| Compound | Symmetry | System | Method | Result |
|---|---|---|---|---|
| cubic Mo1 Ta3 | Fm-3m, cubic | neutral tantalum vacancy (V(Ta)) (next to 4 Mo and 4 Ta), simulation box of 32 atoms | r2SCAN | average outward breathing displacement of the defect's nearest neighbours -0.135 Å; maximum change in position of a host atom 0.223 Å |
| (010) orthorhombic Al3 Pt1 Ta1 Ti1 surface | Amm2, orthorhombic | 11.6-Å-thick slab | r2SCAN | N(E) within ~0.2 eV of EF 0.547 states/eV per atom |
| tetragonal Ga4 Pd5 Pt4 | I4/m, tetragonal | - | r2SCAN | lightness (L*) 80; redness (a*) 0.00; b* (CIELAB color) 8; chroma C* 8 |
| orthorhombic Au3 La2 Si1 | Pmm2, orthorhombic | - | PBEsol | lowest zone-center optical phonon frequency (negative if imaginary) 52.31 cm-1 |
| orthorhombic H2 Li1 O3 P1 | Pna2_1, orthorhombic | - | r2SCAN | band gap pressure coefficient 35.0 meV/GPa; calculated ∂Eg/∂(ln V) -1.05 eV; calculated volume deformation potential of the minimum direct band gap -1.16 eV; bulk modulus (K) 29.9 GPa |
| CdInSbTe | R3m | - | strained cells' levels (r2SCAN, without spin-orbit coupling) | deformation potential E_def of the valence band 2.3 eV |
| cubic Cu6 In1 O8 | Fm-3m, cubic | neutral copper vacancy (V(Cu)), μ_Cu at the Cu-rich limit | r2SCAN | formation energy before geometry optimization 3.46 eV; total magnetic moment change ΔM -2.8 Bohr magnetons |
| Lu2Au2Sn | P42/mnm | - | r2SCAN | electric field gradient Vzz at Sn 4.65 ×10²¹ V/m²; EFG asymmetry parameter η at the Sn site 0.00 |
| Mn3Cr2Si3O12 | Ia-3d | - | r2SCAN+U | bulk modulus K 169 GPa |
| triclinic Ba2 Ga1 La1 S5 | P-1, triclinic | - | r2SCAN+rVV10 | mean energy of the filled gallium 4s states measured from the valence band edge -7.32 eV; number of electrons in occupied 4p states per Ga atom 1.8; number of electrons in occupied 3p states per S atom 5.0; mean energy of the filled sulfur 3p states measured from the valence band edge -1.36 eV |
| tetragonal F1 Pr1 Se1 | P4/nmm, tetragonal | - | r2SCAN shifted to the HSE06 gap | refractive index n (λ → ∞) 2.46; electronic part of the relative permittivity (εel) 6.05; refractive index at 589 nm 2.66; zero-frequency electronic birefringence Δn(0) 0.201; refractive-index anisotropy at 589 nm 0.322; photon energy hν at the 1 per micron onset of direct absorption 2.14 eV |
| CoPt12Pd3 | P4/mmm | - | MACE-MPA-0 (machine-learned potential) | arithmetic mean of the Voigt and Reuss shear moduli 65.34 GPa; aggregate Young's modulus Y (VRH) 179.3 GPa; c11 289.9 GPa; c12 208.4 GPa; c13 205.3 GPa; c33 290.7 GPa |